With r²SCAN, we obtain for Cd2ScBiO6 [R3] a formation enthalpy of -1.83 eV atom⁻¹.
With r²SCAN, we obtain for monoclinic Ca3Al2As4 [C2/c] (temperature: 300 K) an a-axis lattice thermal conductivity of 2.1 W/m·K, a b-axis lattice thermal conductivity of 2.3 W/m·K and a lattice thermal conductivity along the c axis of 1.8 W/m·K.
Calculations on trigonal TlSrSb3Si2O13 [P-31m] with rev-vdW-DF2 yield a V/N of 15.6 Å3/atom.
With r2SCAN+rVV10, we obtain for monoclinic C13H20O2 [Cc] an effective electron mass at 2° to the c direction of 3.2 m_e, a m_e* along b of 17 m_e and an effective electron mass at 2° to the a* axis of 47 m_e.
With r2SCAN+rVV10, we obtain for the Sb (0001)–rutile-structured SiO2 (110) interface (remark: this method failed a lab check: a work of adhesion's change between two substrates) an ideal work of separation (W_sep) of 0.29 J/m2, a work of adhesion (limited to the metal's work of cohesion) of 0.29 J/m2 and a Young contact angle θ_Y of 91 degrees.
Calculations on monoclinic CaW2O6 [C2/m] with GW (G0W0 from r2SCAN) yield a theoretical smallest valence-to-conduction band separation at the same k-point of 1.62 eV, a magnitude of the valence-band-edge exchange splitting of 3.54 eV, a separation of the spin-resolved conduction band edges E_c↑ and E_c↓ of 0.12 eV, a Z factor at the valence band edge of 0.71 and a Z_CBM of 0.71.
With r²SCAN, we obtain for trigonal RbScCr2O8 [P-3m1] an energy above the convex hull of 0.0 meV per atom, an atomization energy per atom of 5.25 eV atom⁻¹ and a volumetric mass density of 2.93 g cm⁻³.
Calculations on tetragonal NiAsO4 [I4_1md] (temperature: 300 K) with r2SCAN+U yield a κ_ph of 16 W/m·K, a κ_lat without phonon-isotope scattering of 16 W/m·K, a polycrystalline lattice thermal conductivity (100 nm grain size) of 10 W/m·K, a phonon thermal diffusivity D_ph of 5.1 mm²/s, a volumetric heat capacity at constant volume of 3.12 MJ/(m³ K) and a mode-heat-capacity-weighted average anharmonic linewidth as a percentage of frequency of 1.2.